DFT results

According to DFT-r2SCAN, Tl₂Pd₃Se₂ (R3̄m) has a states at the Fermi level of 0.50 per eV per atom.
At the DFT-r2SCAN level, TiW (Pmma) shows a states at the Fermi level of 1.09 per eV per atom.
At the DFT-r2SCAN level, IrNi₃Sr₂Sb₄ (P4̄m2) shows a states at the Fermi level of 0.66 per eV per atom.
According to r²SCAN+rVV10, FeNbTe4 (Pmn21) has a states at the Fermi level of 0.31 per eV per atom.
According to DFT-r2SCAN, Al₂Pt₂Ca₃ (Pbcm) has a states at the Fermi level of 0.42 per eV per atom.
At the DFT-r2SCAN level, CaSc4O6 (Cmcm) shows a states at the Fermi level of 0.32 per eV per atom.
At the DFT-r2SCAN level, Zn₃Mg₉La (C2/m) shows a states at the Fermi level of 0.33 per eV per atom.
According to DFT-r2SCAN, Fe₄Mn (Fmmm) has a states at the Fermi level of 0.78 per eV per atom.
According to DFT-r2SCAN, AgSr₂Si (P2₁/m) has a states at the Fermi level of 0.63 per eV per atom.
According to DFT-r2SCAN, ZrNi6Ga6 (Immm) has a states at the Fermi level of 0.54 per eV per atom.
According to DFT-r2SCAN, PtZnSbO₆ (P3̄1c) has a states at the Fermi level of 0.34 per eV per atom.
At the DFT-r2SCAN level, WHf₆Sb₂ (P6̄2m) shows a states at the Fermi level of 0.61 per eV per atom.
According to r²SCAN+rVV10, ZrNiTe₂ (Cmce) has a states at the Fermi level of 0.21 per eV per atom.
At the DFT-r2SCAN level, Sn₆Au₂PtPd (P2₁/c) shows a states at the Fermi level of 0.32 per eV per atom.
According to DFT-r2SCAN, Rh₄Sr₃Si₄ (Immm) has a states at the Fermi level of 0.33 per eV per atom.
At the DFT-r2SCAN level, Al₃FeSc₁₂ (Cmmm) shows a states at the Fermi level of 0.78 per eV per atom.
At the DFT-r2SCAN level, CuCoSc (Imma) shows a states at the Fermi level of 0.48 per eV per atom.
At the DFT-r2SCAN level, AgBiO3 (C2/m) shows a states at the Fermi level of 0.076 per eV per atom.
At the DFT-r2SCAN level, AgLa₅Si₃ (P6̄2m) shows a states at the Fermi level of 0.41 per eV per atom.
At the DFT-r2SCAN level, Mg4Ag3Zn (R-3m) shows a states at the Fermi level of 0.26 per eV per atom.
According to DFT-r2SCAN, AuPdMnMg (F4̄3m) has a states at the Fermi level of 0.28 per eV per atom.
At the DFT-r2SCAN level, Ca₃Sr₇Ba₂ (P2/m) shows a states at the Fermi level of 0.64 per eV per atom.
At the DFT-r2SCAN level, GaMnV₂ (Immm) shows a states at the Fermi level of 0.89 per eV per atom.
At the DFT-r2SCAN level, Zn₂Pd₂Mg₂Sc (C2/m) shows a states at the Fermi level of 0.39 per eV per atom.